## LiClO4·H2O (P1)
r2SCAN+rVV10 results
volume of the conventional unit cell: 106.7 Å³
number of atoms in the cell: 9

## AlAs3In4Sb2 (Cm)
PBEsol results
volume of the conventional unit cell (20 atoms): 587.8 Å³